Calculated properties

SiGeO4 (space group Pnc2)
functional: PBEsol
lowest optical phonon at the zone centre (negative if imaginary): 231.8 cm⁻¹
mean lattice thermal conductivity at 300 K: 26.42 W/(m K)
mean lattice thermal conductivity at 300 K with a single isotope of each element: 27.38 W/(m K)

Ti5Rh4Al (space group P4/mmm, No. 123)
functional: PBEsol
lowest optical phonon at the zone centre (negative if imaginary): 60.53 cm⁻¹

BaPb2F6 (space group Immm, No. 71), at 5 GPa
functional: r2SCAN
lowest optical phonon at the zone centre (negative if imaginary): 59.91 cm⁻¹
mean electronic relative permittivity: 2.914
long-wavelength refractive index (mean over directions): 1.707

In3AlBi4 (space group P-4m2, No. 115)
functional: r2SCAN
lowest optical phonon at the zone centre (negative if imaginary): 23.88 cm⁻¹
mean lattice thermal conductivity at 300 K: 5.945 W/(m K)
lattice thermal conductivity across the c axis at 300 K: 6.257 W/(m K)
lattice thermal conductivity along the c axis at 300 K: 5.322 W/(m K)
mean lattice thermal conductivity at 300 K with a single isotope of each element: 5.948 W/(m K)

AlPO3Se (space group P1, No. 1)
functional: SevenNet-l3i5 (machine-learned potential)
lowest optical phonon at the zone centre (negative if imaginary): 50.96 cm⁻¹

Sn2PtS3Se3 (space group P3m1), +2.4% uniaxial strain along [0001]
functional: rVV10
lowest optical phonon at the zone centre (negative if imaginary): 19.59 cm⁻¹

CdZn3Se4 (space group R3m, No. 160), +1.2% biaxial strain in the (11-20) plane
functional: PET-OMAD-S (machine-learned potential)
lowest optical phonon at the zone centre (negative if imaginary): 34.56 cm⁻¹

Zr6NiGa2 (space group P-62m), at 6 GPa
functional: PET-MAD-S 1.6 (machine-learned potential)
lowest optical phonon at the zone centre (negative if imaginary): 102.8 cm⁻¹

K2VBr3F (space group Immm, No. 71), on the lattice of K2VCl3F
functional: r2SCAN
lowest optical phonon at the zone centre (negative if imaginary): 43.35 cm⁻¹

ZnPdP (space group F-43m, No. 216)
functional: MACE-MPA-0 (machine-learned potential)
lowest optical phonon at the zone centre (negative if imaginary): 80.26 cm⁻¹

Ag2Al (space group C2/m, No. 12)
functional: EAM (force field)
lowest optical phonon at the zone centre (negative if imaginary): 62.46 cm⁻¹

B4PAsSb2 (space group R3m, No. 160), -0.5% uniaxial strain along [11-20]
functional: PET-OMAD-S+D3(BJ) (machine-learned potential)
lowest optical phonon at the zone centre (negative if imaginary): 74.38 cm⁻¹